According to r²SCAN+rVV10, Cs4Au6S5 in #157 has an elastic tensor component C11 of 29.0 GPa, an elastic tensor component C12 of 14.0 GPa, an elastic tensor component C13 of 14.1 GPa, an elastic tensor component C33 of 18.6 GPa, an elastic tensor component C44 of 10.9 GPa and an elastic tensor component C15 of 4.0 GPa.